Calculations on Ag2CdSiTe4 [I-42m] with r2SCAN+rVV10, harmonic, at constant volume yield a r2SCAN harmonic phonon heat capacity at 298 K of 191.2 J/(mol K).
Calculations on TiW [Fd-3m] with PBEsol+DMFT yield an electronic heat capacity coefficient of 8.662 mJ/(mol K²).
Calculations on Sc2Ni3Pd3 [Pmmm] with r2SCAN yield a distance to the convex hull of 53 meV atom⁻¹, a cohesive energy Ec of 4.87 eV per atom, a N(EF) of 0.78 per eV per atom, an unenhanced Sommerfeld coefficient γ of 14.80 mJ/(mol K²) and a mass per unit volume of 8.61 g/cc.
With r2SCAN, we obtain for MgCuIn [F-43m] a lowest Γ-point phonon frequency excluding acoustic modes (imaginary reported as negative) of 154.0 cm-1, a linear CTE α_avg (300 K) of 16.92 ppm/K, an average Grüneisen parameter at 300 K of 1.622, a heat capacity at 300 K under constant pressure of 73.92 J/(mol K) and a standard entropy at 298.15 K of 109.47 J/(mol K).
With r2SCAN, we obtain for Ir2AlB2 [I4/mmm] a distance to the convex hull of 57 meV atom⁻¹, a cohesive energy Ec of 6.51 eV per atom, a N(EF) of 0.41 per eV per atom, an unenhanced Sommerfeld coefficient γ of 4.80 mJ/(mol K²), a mass per unit volume of 12.74 g/cc and a heat of formation with spin-orbit effects included of -0.445 eV per atom.
With r2SCAN, we obtain for Ca2RhPdSn4 [Amm2] a distance to the convex hull of 1 meV atom⁻¹, a cohesive energy Ec of 4.03 eV per atom, a N(EF) of 0.38 per eV per atom, an unenhanced Sommerfeld coefficient γ of 7.12 mJ/(mol K²), a mass per unit volume of 6.99 g/cc and a heat of formation with spin-orbit effects included of -0.687 eV per atom.
With first-order quasi-harmonic phonons in HSE06 (with r2SCAN's k-mesh correction), we obtain for Hf2Co2SbAs [I-42d] a HSE06 direction-averaged linear CTE at 300 K of 7.4 ppm/K, a mean linear thermal expansion coefficient from 300 to 1000 K calculated with HSE06 of 7.8 ppm/K, a mode-averaged Gruneisen parameter ⟨γ⟩ from HSE06 at T = 300 K of 1.60, a HSE06-calculated thermal pressure slope αV·KT at 300 K of 3.62 MPa/K, a B_Reuss at 300 K from HSE06 of 160.1 GPa and an isobaric molar heat capacity at 300 K using the HSE06 hybrid functional of 141.0 J/(mol K).
Calculations on AuAlS2 [R-3m] with r2SCAN yield a molar heat capacity at constant volume at 50 K of 24.0 J/(mol K), a molar heat capacity at constant volume at 100 K of 45.6 J/(mol K), a molar heat capacity at constant volume at 200 K of 75.2 J/(mol K), a molar heat capacity at constant volume at 298 K of 86.8 J/(mol K), a molar heat capacity at constant volume at 600 K of 96.4 J/(mol K) and a molar heat capacity at constant volume at 1000 K of 98.4 J/(mol K).
Calculations on Sc3AuZn2 [P-3m1] with r2SCAN yield a distance to the convex hull of 5 meV atom⁻¹, a cohesive energy Ec of 3.64 eV per atom, a N(EF) of 0.63 per eV per atom, an unenhanced Sommerfeld coefficient γ of 8.94 mJ/(mol K²), a mass per unit volume of 6.82 g/cc and a heat of formation with spin-orbit effects included of -0.581 eV per atom.
With r2SCAN, we obtain for Sc6CuZn3 [P2_1/m] a distance to the convex hull of 55 meV atom⁻¹, a cohesive energy Ec of 3.51 eV per atom, a N(EF) of 0.77 per eV per atom, an unenhanced Sommerfeld coefficient γ of 18.2 mJ/(mol K²) and a mass per unit volume of 4.54 g/cc.
Calculations on Zr6C3ON2 [C2/m] with r2SCAN yield a distance to the convex hull of 9 meV atom⁻¹, a cohesive energy Ec of 7.46 eV per atom, a N(EF) of 0.25 per eV per atom, an unenhanced Sommerfeld coefficient γ of 7.0 mJ/(mol K²) and a mass per unit volume of 6.89 g/cc.
With r2SCAN, we obtain for Ca3MgAl8 [R3m] a distance to the convex hull of 8 meV atom⁻¹, a cohesive energy Ec of 3.33 eV per atom, a N(EF) of 0.43 per eV per atom, an unenhanced Sommerfeld coefficient γ of 12.1 mJ/(mol K²) and a mass per unit volume of 2.43 g/cc.
Calculations on Y4FeSn [P-1] with r2SCAN yield a distance to the convex hull of 105 meV atom⁻¹, a cohesive energy Ec of 4.35 eV per atom, a N(EF) of 0.48 per eV per atom, an unenhanced Sommerfeld coefficient γ of 6.78 mJ/(mol K²), a mass per unit volume of 5.33 g/cc and a heat of formation with spin-orbit effects included of -0.285 eV per atom.
Calculations on SrCaIrO6 [P-31c] with r2SCAN yield a distance to the convex hull of 164 meV atom⁻¹, a cohesive energy Ec of 4.82 eV per atom, a N(EF) of 0.52 per eV per atom, an unenhanced Sommerfeld coefficient γ of 11.07 mJ/(mol K²), a mass per unit volume of 5.10 g/cc and a heat of formation with spin-orbit effects included of -1.715 eV per atom.
Calculations on Cu2FeSnS4 (copper iron tin sulphide) [P-42m] with r2SCAN yield a molar heat capacity at constant volume at 50 K of 54.4 J/(mol K), a molar heat capacity at constant volume at 100 K of 109.6 J/(mol K), a molar heat capacity at constant volume at 200 K of 164.0 J/(mol K), a molar heat capacity at constant volume at 298 K of 181.6 J/(mol K), a molar heat capacity at constant volume at 600 K of 195.2 J/(mol K) and a molar heat capacity at constant volume at 1000 K of 197.6 J/(mol K).
Calculations on Sc8Ni2In [C2/m] with r2SCAN yield a distance to the convex hull of 61 meV atom⁻¹, a cohesive energy Ec of 4.26 eV per atom, a N(EF) of 0.74 per eV per atom, an unenhanced Sommerfeld coefficient γ of 19.2 mJ/(mol K²) and a mass per unit volume of 4.14 g/cc.
Calculations on Y5As4Te [Immm] with r2SCAN+rVV10 yield a distance to the convex hull of 15 meV atom⁻¹, a cohesive energy Ec of 5.46 eV per atom, a N(EF) of 0.19 per eV per atom, an unenhanced Sommerfeld coefficient γ of 4.4 mJ/(mol K²), a mass per unit volume of 5.72 g/cc and a heat of formation with spin-orbit effects included of -1.808 eV per atom.
With r2SCAN, we obtain for TiZn6Al [Cmmm] a distance to the convex hull of 106 meV atom⁻¹, a cohesive energy Ec of 2.21 eV per atom, a N(EF) of 0.28 per eV per atom, an unenhanced Sommerfeld coefficient γ of 5.28 mJ/(mol K²) and a mass per unit volume of 6.58 g/cc.
Calculations on AgInSeS [Cc] with r2SCAN+rVV10 yield a vibrational entropy at 50 K of 35.6 J/(mol K), a vibrational entropy at 100 K of 73.2 J/(mol K), a vibrational entropy at 200 K of 128.0 J/(mol K), a vibrational entropy at 298 K of 164.4 J/(mol K), a vibrational entropy at 600 K of 232.0 J/(mol K) and a vibrational entropy at 1000 K of 282.8 J/(mol K).
With r2SCAN, we obtain for Rh5B2 [C2/c] a distance to the convex hull of 36 meV atom⁻¹, a cohesive energy Ec of 5.89 eV per atom, a N(EF) of 0.98 per eV per atom, an unenhanced Sommerfeld coefficient γ of 16.10 mJ/(mol K²) and a mass per unit volume of 10.91 g/cc.
With r2SCAN, we obtain for Sr2Mg4Sn3Bi [P-4m2] a distance to the convex hull of 75 meV atom⁻¹, a cohesive energy Ec of 2.74 eV per atom, a N(EF) of 0.10 per eV per atom, an unenhanced Sommerfeld coefficient γ of 2.5 mJ/(mol K²), a mass per unit volume of 4.84 g/cc and a heat of formation with spin-orbit effects included of -0.491 eV per atom.
Calculations on W2NbIr [P42/mmc] with PBEsol+DMFT yield an electronic heat capacity coefficient of 11.276 mJ/(mol K²).
With harmonic phonons (r2SCAN+U, with PBEsol+U's Born charges), we obtain for Mg3MnO4 [Cmmm] a ratio of upper to lower edge of the lowest phonon band gap (r2SCAN+U, 1 if no gap) of 1, a zero-point vibrational energy (ZPVE) calculated with r2SCAN+U of 67.2 meV atom⁻¹, a lattice vibrational entropy at 298 K from r²SCAN+U harmonic phonons of 127.2 J/(mol K), a CV at 298 K (harmonic, r²SCAN+U) of 154.4 J/(mol K) and a volumetric specific heat at 298 K from r2SCAN+U harmonic phonons of 3.279 MJ/(m³·K).
With PBEsol+DMFT, we obtain for Zr2Ta3NbN2 [P4mm] an electronic heat capacity coefficient of 10.728 mJ/(mol K²).
With r2SCAN+rVV10, we obtain for Sr2PtGa [R3m] a distance to the convex hull of 22 meV atom⁻¹, a cohesive energy Ec of 3.97 eV per atom, a N(EF) of 0.85 per eV per atom, an unenhanced Sommerfeld coefficient γ of 8.04 mJ/(mol K²), a mass per unit volume of 5.49 g/cc and a heat of formation with spin-orbit effects included of -0.691 eV per atom.
Calculations on CaIr2O6 [Pnma] with r2SCAN yield a distance to the convex hull of 4 meV atom⁻¹, a cohesive energy Ec of 5.12 eV per atom, a N(EF) of 0.28 per eV per atom, an unenhanced Sommerfeld coefficient γ of 5.85 mJ/(mol K²), a mass per unit volume of 8.23 g/cc and a heat of formation with spin-orbit effects included of -1.442 eV per atom.
With PET-OMAD-S (machine-learned potential), we obtain for CaCu2SiS2Se2 [Fmm2] a lowest Γ-point phonon frequency excluding acoustic modes (imaginary reported as negative) of 46.98 cm-1, a linear CTE α_avg (300 K) of 11.12 ppm/K, an average Grüneisen parameter at 300 K of 1.073, a heat capacity at 300 K under constant pressure of 183.36 J/(mol K) and a standard entropy at 298.15 K of 268.48 J/(mol K).
With r2SCAN, we obtain for PdCuAuGa [Pmmm] a distance to the convex hull of 69 meV atom⁻¹, a cohesive energy Ec of 3.85 eV per atom, a N(EF) of 0.43 per eV per atom, an unenhanced Sommerfeld coefficient γ of 4.04 mJ/(mol K²), a mass per unit volume of 12.45 g/cc and a heat of formation with spin-orbit effects included of -0.295 eV per atom.
With r2SCAN, we obtain for Nb2PdAu [Cmmm] a distance to the convex hull of 54 meV atom⁻¹, a cohesive energy Ec of 5.33 eV per atom, a N(EF) of 0.57 per eV per atom, an unenhanced Sommerfeld coefficient γ of 5.36 mJ/(mol K²), a mass per unit volume of 12.17 g/cc and a heat of formation with spin-orbit effects included of -0.254 eV per atom.
Calculations on Ca2MgRh5B2 [P4/mbm] with r2SCAN yield a distance to the convex hull of 0.0 meV atom⁻¹, a cohesive energy Ec of 5.14 eV per atom, a N(EF) of 0.33 per eV per atom, an unenhanced Sommerfeld coefficient γ of 7.8 mJ/(mol K²) and a mass per unit volume of 7.41 g/cc.
Calculations on Sr2AgIn2 [C2/m] with r2SCAN yield a distance to the convex hull of 36 meV atom⁻¹, a cohesive energy Ec of 2.72 eV per atom, a N(EF) of 0.55 per eV per atom, an unenhanced Sommerfeld coefficient γ of 6.50 mJ/(mol K²) and a mass per unit volume of 5.50 g/cc.
Calculations on Ga3AsSb2 [P3m1] with r2SCAN yield a lowest Γ-point phonon frequency excluding acoustic modes (imaginary reported as negative) of 47.56 cm-1, a linear CTE α_avg (300 K) of 7.136 ppm/K, an in-plane (⊥ c) coefficient of linear thermal expansion at 300 K of 7.484 ppm/K, an αc at 300 K of 6.441 ppm/K, an average Grüneisen parameter at 300 K of 0.847 and a heat capacity at 300 K under constant pressure of 142.62 J/(mol K).